DFT results

Task: estimate the MACE-MPA-0 (machine-learned potential) result for BaSr2Sn3O6 [C2].
Answer: conventional cell volume (24 atoms) 455.0 Å³

Q: What does r2SCAN meta-GGA give for CuLuSe2 [C2/m, monoclinic]?
A: The conventional cell volume is 356.1 Å³ and the number of atoms in the cell is 16.

Q: What does AM05 give for Hf2O7Y2 [C2/m, monoclinic]?
A: The conventional cell volume (22 atoms) is 352.8 Å³.

Task: estimate the GGA-PBEsol result for Sb2SeSr4 [I4/mmm, tetragonal].
Answer: conventional cell volume 530.3 Å³ and number of formula units Z 2

Task: estimate the PET-OMat-S (machine-learned potential) result for As2CuGa3Se2 [P-4m2, tetragonal].
Answer: conventional cell volume 185.9 Å³ and number of atoms in the cell 8

Q: What does GGA-PBEsol give for Cu2ZnZr3 [Fd-3m, cubic]?
A: The conventional cell volume (Z = 16) is 1616 Å³.

Q: What does r2SCAN meta-GGA give for LaN4TaTh [I4mm, tetragonal]?
A: The conventional cell volume is 205.5 Å³ and the number of atoms in the cell is 14.

Task: estimate the PET-OMat-S (machine-learned potential) result for CrI3 [Pm-3m, cubic].
Answer: conventional cell volume (Z = 1) 132.6 Å³

Task: estimate the BLYP result for LuInScAlO6 [R3].
Answer: conventional cell volume (hexagonal axes) 369.9 Å³ and number of atoms in the cell 30

Q: What does r²SCAN+rVV10 give for CsIn5S8 [C2/m, monoclinic]?
A: The conventional cell volume (Z = 2) is 670.6 Å³.

Task: estimate the GGA-PBEsol result for Ga2InSn [Fm-3m, cubic].
Answer: conventional cell volume (16 atoms) 355.1 Å³

Q: What does r2SCAN meta-GGA give for CaO3Te [P21/c, monoclinic]?
A: The conventional cell volume (Z = 12) is 1025 Å³ and the volume per atom is 17.09 Å³.

Task: estimate the r²SCAN+rVV10 result for β-Br8Nb3.
Answer: conventional cell volume (hexagonal axes, Z = 6) 1701 Å³

Q: What does GGA-PBE give for ordered CdS0.5Se0.5 [P3m1, trigonal]?
A: The conventional cell volume (8 atoms) is 223.3 Å³.

Task: estimate the r2SCAN meta-GGA result for CuGa3O6 [Pc, monoclinic].
Answer: conventional cell volume (Z = 8) 767.2 Å³ and volume per atom 9.590 Å³

Q: What does GGA-PBEsol give for Ga3Mg [Pm-3m, cubic]?
A: The conventional cell volume (4 atoms) is 71.17 Å³.

Q: What does SevenNet-l3i5+D3(BJ) (machine-learned potential) give for NbO4Sc [Cmmm, orthorhombic]?
A: The conventional cell volume (Z = 2) is 145.3 Å³.

Task: estimate the r²SCAN+U result for Al2GeNiO6 [P-3m1, trigonal].
Answer: conventional cell volume (Z = 4) 388.8 Å³ and volume per atom 9.720 Å³

Q: What does rev-vdW-DF2 give for Bi2O2BrI [P4mm]?
A: The conventional cell volume is 138.0 Å³, the number of atoms in the cell is 6 and the volume per atom is 23.00 Å³.

Q: What does r2SCAN meta-GGA give for LaS8ScTa2 [Cm, monoclinic]?
A: The conventional cell volume is 581.8 Å³ and the number of formula units Z is 2.

Task: estimate the MACE-MPA-0 (machine-learned potential) result for NdBiSbO4I [I4/mmm].
Answer: conventional cell volume 603.4 Å³, number of formula units Z 4 and volume per atom 18.86 Å³

Q: What does r2SCAN meta-GGA give for CoGe3La [I4mm, tetragonal]?
A: The conventional cell volume is 185.3 Å³ and the number of formula units Z is 2.

Task: estimate the PET-MAD-S 1.6 (machine-learned potential) result for C2TiW [R-3m, rhombohedral].
Answer: conventional cell volume (hexagonal axes, Z = 3) 122.6 Å³ and volume per atom 10.22 Å³

Q: What does DFT-LDA give for TaVN [P3m1]?
A: The conventional cell volume is 34.86 Å³, the number of atoms in the cell is 3 and the volume per atom is 11.62 Å³.